Computed values

Bi2InS4F (C2/m, no. 12)
functional: r²SCAN
calculated V(dE_g/dV): 3.38 eV
calculated slope of the minimum direct gap vs. ln(V/V0): 5.31 eV